| Formula | Symmetry | Functional | Result |
|---|---|---|---|
| SrZr6O2F22 | P63mc | r²SCAN | hole mass (in the ab plane) 34 m_e |
| C10H8N2O2 | C2/c | r²SCAN+rVV10 | hole mass (along [101]) 3.5 m_e; hole mass (along b) 16 m_e |
| monoclinic C₁₀H₁₂Br₄O | P2₁, No. 4 | r²SCAN+rVV10 | hole mass (along b) 3.5 m_e; hole mass (at 2° from the normal to the ab plane) 12 m_e; hole mass (at 2° from a) 15 m_e |
| orthorhombic Tl₂CeF₆ | Immm, No. 71 | r²SCAN | hole mass (along b) 1.9 m_e; hole mass (along a) 2.1 m_e |
| PbEu2I6 | R-3m | r²SCAN+rVV10 | hole mass (in the ab plane) 12 m_e |
| Ce2CdZnAs2O2 | P-4m2 | r²SCAN | hole mass (in the ab plane) 25 m_e; hole mass (along c) 14 m_e |
| monoclinic RbLiMgSe₂ | C2/m, No. 12 | r²SCAN+rVV10 | hole mass (along b) 0.73 m_e; hole mass (along [10−1]) 6.9 m_e; hole mass (at 17° from [101]) 9.4 m_e |
| KZnPdCl6 | C2 | r²SCAN+rVV10 | hole mass (along a) 3.3 m_e; hole mass (along b) 15 m_e |
| Rb2BaOsO4 | I-4 | r²SCAN | hole mass (in the ab plane) 16 m_e; hole mass (along c) 18 m_e |
| K2ZrRe2N6 | C2/m | r²SCAN | hole mass (along b) 1.1 m_e; hole mass (along a) 1.5 m_e; hole mass (normal to the ab plane) 11 m_e |
| Ag2PbAlF8 | P-1 | r²SCAN | hole mass (at 19° from [1−10]) 3.3 m_e; hole mass (at 24° from the normal to the bc plane) 3.4 m_e; hole mass (at 10° from the normal to the ab plane) 12 m_e |
| orthorhombic C₁₉H₂₀O | Cmc2₁, No. 36 | r²SCAN+rVV10 | hole mass (along c) 30 m_e |
| tetragonal MgInGaSe₄ | I4̄, No. 82 | r²SCAN+rVV10 | hole mass (in the ab plane) 0.90 m_e; hole mass (along c) 1.0 m_e |
| C16H14N4O | P21 | r²SCAN+rVV10 | hole mass (normal to the bc plane) 15 m_e |
| tetragonal MnGaNbO₆ | P4₂nm, No. 102 | r²SCAN+U | hole mass (in the ab plane) 1.6 m_e; hole mass (along c) 2.0 m_e |
| orthorhombic CaNiVO(PO₄)₂ | Pnma, No. 62 | r²SCAN+U | hole mass (along b) 11 m_e |